Simulation summary

| Compound | Symmetry | Theory | Energy cost of H2 loss [eV per molecule] | Relative mass loss Δm/m0 for the first H2 release step [%] |
|---|---|---|---|---|
| H4 Nb5 | Cccm, #66 | r2SCAN | 1.12 | 0.10 |